{"formula": "2H-carborundum", "sg": "P63mc", "xc": "SCAN", "unit cell volume (4 atoms) [Å³]": 41.43}
{"formula": "monoclinic CaMg5AlGa", "sg": "C2/c", "xc": "DFT (PBEsol)", "unit cell volume (Z = 4) [Å³]": 740.4, "volume per atom [Å³]": 23.14}
{"formula": "trigonal CoNi", "sg": "P-3m1", "xc": "r2SCAN meta-GGA", "unit cell volume [Å³]": 42.34, "number of atoms in the cell": 4, "volume per atom [Å³]": 10.59}
{"formula": "K2GeF6", "sg": "Fm-3m", "xc": "r²SCAN+rVV10", "unit cell volume (36 atoms) [Å³]": 522.2}
{"formula": "monoclinic PbGaIBr4", "sg": "C2/m", "xc": "r²SCAN+rVV10", "unit cell volume (Z = 4) [Å³]": 1094}
{"formula": "orthorhombic Al2Se2S", "sg": "Imm2", "xc": "r2SCAN meta-GGA", "unit cell volume (Z = 2) [Å³]": 243.8}
{"formula": "trigonal GaAl2N3", "sg": "P3m1", "xc": "PET-OMAD-S (machine-learned potential)", "unit cell volume [Å³]": 64.74, "number of formula units Z": 1, "volume per atom [Å³]": 10.79}
{"formula": "beta-MgMoO4", "sg": "C2/m", "xc": "r2SCAN meta-GGA", "unit cell volume [Å³]": 642.2, "number of atoms in the cell": 48, "volume per atom [Å³]": 13.38}
{"formula": "orthorhombic Cs2AgSb", "sg": "Cmcm", "xc": "r²SCAN+rVV10", "unit cell volume [Å³]": 652.8, "number of formula units Z": 4}
{"formula": "monoclinic Cs2YCu3F12", "sg": "C2/m", "xc": "r2SCAN meta-GGA", "unit cell volume [Å³]": 580.7, "number of formula units Z": 2}
{"formula": "trigonal WVN2", "sg": "P-3m1", "xc": "DFT (PBE)", "unit cell volume [Å³]": 38.02, "number of formula units Z": 1}
{"formula": "CuAu-ordered InGaSb2", "sg": "P-4m2", "xc": "PET-MAD-S 1.6 (machine-learned potential)", "unit cell volume (4 atoms) [Å³]": 127.7}